DFT results

MnB12S11O54 (P1, no. 1) was studied in r2SCAN+rVV10, where its average volume per atom equals 10.5 Å³/atom.
Within r²SCAN, HfZn3 (R-3m, no. 166) is found to have a spectral width of the indefinite-permittivity range of 0.00 eV and an average interband contribution to Im(ε) in the 800–2500 nm range of 41.
Rb2GeF2Cl4 (C2/m, no. 12) was studied in r²SCAN, where its CBM effective mass equals 0.77 m_0.
Ra2YbBiO6 (Fm-3m, no. 225) was studied in r²SCAN, where its heat of formation equals -2.51 eV per atom.
Within MACE-MPA-0 (machine-learned potential), Ti2V2Au (I4/mmm) is found to have a compression modulus of 116 GPa.
Within r²SCAN, La2Ge3Si (Imm2, no. 44) is found to have an electric field gradient (EFG) V_zz at silicon nuclei of -3.40 ×10²¹ V/m² and an EFG asymmetry (Si) of 0.17.
Within r²SCAN, Y6PdAu5 (Cmmm) is found to have a wavelength at the reflectance minimum of 460 nm and a R at the reflectance dip of 27 %.
Within r2SCAN+rVV10, K2PdWS4 (Fddd) is found to have an electric field gradient (EFG) V_zz at potassium nuclei of -1.48 ×10²¹ V/m², an EFG asymmetry (K) of 0.60, a K NQCC (absolute value) of 2.16 MHz, a highest nuclear quadrupole resonance frequency of potassium of 1.15 MHz, an electric field gradient (EFG) V_zz at tungsten nuclei of -18.7 ×10²¹ V/m² and an EFG asymmetry (W) of 0.05.